Calculated properties

compound  space group  system  functional  surface ionisation potential from a semi-local functional [eV]  depth of the conduction band minimum below the vacuum level in semilocal DFT [eV]
NaPtAsS₂  P2₁  (001) slab, against: InP  r²SCAN+rVV10  4.56  2.72
chalcopyrite CaGeN₂  -  (110) slab  r2SCAN  4.58  1.17
Ba₁₂SrO₆(O₂)₇  R3̄  (314̄2) slab  r2SCAN  3.62  -0.22
ordered GeSe₁.₅S₀.₅  I4₁/acd  (112) slab  r²SCAN+rVV10  5.98  4.35